Computed values

formula & symmetry & system & functional & result \\
\hline
Ag$_2$InGaSe$_2$Te$_2$ & C2 & - & r²SCAN & lowest optical phonon frequency at Γ (imaginary shown as negative) 23.08 cm-1 \\
zinc-blende ZnTe & - & [111] axis strained uniaxially by +0.8% & GGA-PBEsol & lowest optical phonon frequency at Γ (imaginary shown as negative) 179.4 cm-1 \\
Pt$_3$Ni$_2$In & P4/mmm & cell parameters taken from Pt$_3$Ni$_2$Au & PET-OMat-S (machine-learned potential) & lowest optical phonon frequency at Γ (imaginary shown as negative) 51.90 cm-1 \\
FrCsAgInCl$_6$ & F$\bar{4}$3m & - & r²SCAN & lowest optical phonon frequency at Γ (imaginary shown as negative) 44.20 cm-1; ε$_∞$ (isotropic average) 3.408; static refractive index n(0) averaged over directions 1.846; birefringence Δn (n$_e$ − n$_o$) 0.000 \\